Computed values

compound, symmetry, system, functional, remark, result
TiHfS4, P2/m, -, r2SCAN + SOC, "The undoped crystal's own electrons and holes change the coefficient by 10 μV/K or more up to 10¹⁹ per cm³ at 600 K and up to 10¹⁹ at 900 K, and the second set's often at heavier doping and lower temperature too. Those values hang on the gap, and on giving electrons and holes the same relaxation time. r2SCAN usually makes a gap too narrow. HSE06 gives these bands a gap of 1.08 eV", undoped Seebeck coefficient along the third-best conducting direction at 300 K -294 uV/K; undoped Seebeck coefficient along the third-best conducting direction at 600 K -34 uV/K; undoped Seebeck coefficient along the third-best conducting direction at 900 K 31 uV/K
CuCaBaGe3, Fmmm, -, r2SCAN, -, DOS(EF) 0.15 per eV per atom
ZrSiPo, P4/nmm, -, HSE06, -, ΔHf -0.8 eV atom⁻¹
CaZn2Ge2, I4/mmm, -, PBEsol, -, magnetic moment 0.0 μ_B/atom
MgZnSn2As4, Ama2, -, PBEsol, -, ΔHf -0.2 eV atom⁻¹
RuTi3Bi6O18(10-1) surface, P1, "outermost layer O, subsurface Bi", r2SCAN, -, vacuum work function 5.6 eV
CuNi, Pnma, -, r2SCAN, -, density 9.27 g/cm^3
La3As2Bi, P-3m1, on the lattice of Y3As2Bi, MACE-MPA-0 (machine-learned potential), -, lowest zone-center optical phonon frequency (negative if imaginary) 87.31 cm-1
K2NbO3Cl, I4mm, -, r2SCAN, -, density 3.15 g/cm^3; energy relative to competing phases 74 meV per atom; cohesive energy 5.11 eV atom⁻¹
Cd2SrO3, Immm, on the lattice of SrZn2O3, r2SCAN, -, average distance from each atom to its closest neighbor 2.129 angstrom; average distance from the Cd site to its 5 nearest neighbors 2.131 angstrom
C9H6O4Zn, P2_1/c, -, r2SCAN+rVV10, -, CBM effective mass 4.10 m0
Co4CsGe3, P4/mmm, -, r2SCAN+rVV10, -, ΔHf 0.1 eV atom⁻¹
MgTe (10-10) covered by SrTe (100), -, -, r2SCAN+rVV10, -, work of separation 0.43 J/m²; shortest interatomic distance across the interface 2.88 angstrom; interfacial dipole shift -1.40 eV
Zr2TeSe, Pmc2_1, 1 + 1 superlattice, AM05, doubtful: it includes the strain energy of another functional's geometry, ΔHf -1.1 eV atom⁻¹
Al2CaF8, C2/c, -, r2SCAN, -, bulk modulus 48 GPa
Ga6Sc2La, P6/mmm, -, r2SCAN, -, average Bader charge of La 1.38 e; average Bader charge of Sc 1.54 e; average Bader charge of Ga -0.74 e
CuCr2O6, P-1, -, HSE06, -, largest unsigned sphere-projected magnetic moment among chromium sites 0.83 μB; largest unsigned sphere-projected magnetic moment among copper sites 0.72 μB; largest unsigned sphere-projected magnetic moment among oxygen sites 0.16 μB
AgVO3, P21/m, -, r2SCAN, -, Ag phonon band center 87 cm-1; V phonon band center 382 cm-1; O phonon band center 416 cm-1
Pd2Te3, R-3c, -, r2SCAN+rVV10, -, volume-normalized absorption cross section of a small nanosphere in water (400–700 nm) 18 μm²/μm³; volume-normalized absorption cross section of a small nanosphere in water (700–1350 nm) 5.4 μm²/μm³
Al2Pt3Sr, P6/mmm, p-type transport, HSE06 + SOC, -, Seebeck coefficient S at T = 300 K and doping concentration 1e+18 cm⁻³ 2 uV/K; Seebeck coefficient S at T = 300 K and doping concentration 1e+19 cm⁻³ 2 uV/K; Seebeck coefficient S at T = 300 K and doping concentration 1e+20 cm⁻³ 2 uV/K; Seebeck coefficient S at T = 300 K and doping concentration 1e+21 cm⁻³ 4 uV/K
USbAsO6, Cm, "free-standing 2D crystal, 1 layer", SevenNet-l3i5+D3(BJ) (machine-learned potential), -, cleavage energy 0.7 J/m²
Dy4Po3S4, C2/m, -, r2SCAN+rVV10, -, cell volume per atom 28 A^3/atom
Sc2ZrTiO, P4/mmm, -, r2SCAN, -, avg. Bader vol. (Sc) 13.6 Å^3; avg. Bader vol. (Zr) 23.4 Å^3; avg. Bader vol. (Ti) 26.4 Å^3; avg. Bader vol. (O) 11.3 Å^3
AlTi2HfN, Cmcm, -, r2SCAN, -, volume-normalized absorption cross section of a small nanosphere in water (400–700 nm) 14 μm²/μm³; volume-normalized absorption cross section of a small nanosphere in water (700–1350 nm) 6.1 μm²/μm³
AlGaAs2 (100) [zincblende (110)] covered by K2O (111), -, -, r2SCAN+rVV10, -, work of separation 0.295 J/m²; shortest interatomic distance across the interface 3.31 angstrom; interfacial dipole shift -2.01 eV
Ga7InSb8, F-43m, "3d core orbital of antimony, reference: antimony, in space group 166", r2SCAN, -, core-level binding energy referenced to the VBM 527.78 eV; BE shift -0.42 eV; initial-state shift -0.78 eV; final-state part of the XPS binding energy shift 0.36 eV
SnScY, P4/nmm, -, BLYP, -, electronic DOS in a window of about ±0.4 eV centered on the Fermi energy 1.110 states/eV per atom
Pt2TaTi, Cmmm, -, r2SCAN, -, EFG Vzz (Ti) -2.01 ×10²¹ V/m²; Ti quadrupolar asymmetry parameter ηQ 0.17; Ti NQCC (absolute value) 12.0 MHz; highest nuclear quadrupole resonance frequency of titanium 2.56 MHz; EFG Vzz (Ta) -7.80 ×10²¹ V/m²
AlGa2Y5, I4/mcm, -, r2SCAN, -, avg. Bader vol. (Y) 20.1 Å^3; avg. Bader vol. (Ga) 32.8 Å^3; avg. Bader vol. (Al) 44.7 Å^3
Mg2K2SbP, P4mm, -, r2SCAN+rVV10, -, cell volume per atom 28 A^3/atom
GaZn2AuLa, Imm2, -, r2SCAN-L, -, electronic DOS in a window of about ±0.2 eV centered on the Fermi energy 0.583 states/eV per atom
C12H10Cl2HgN4, P-1, -, r2SCAN+rVV10, -, H 1s orbital occupancy per atom 0.7; barycentre of the filled part of the H 1s band referenced to the valence band edge Ev -5.48 eV; Cl 3p orbital occupancy per atom 5.6; barycentre of the filled part of the Cl 3p band referenced to the valence band edge Ev -1.38 eV